Calculated properties

Ga4Al2O9 (C2/m) | r2SCAN with independent particles and HSE06's gap | V-number: 52.2 | difference in optical absorption threshold between polarizations: 0.71 eV | ion-clamped dielectric constant within the independent-particle approximation (IPA): 3.24 | photovoltaic efficiency limit for an absorber thickness of 500 nm: 0.0 % | optical absorption coefficient α at 589 nm: 0.00 per μm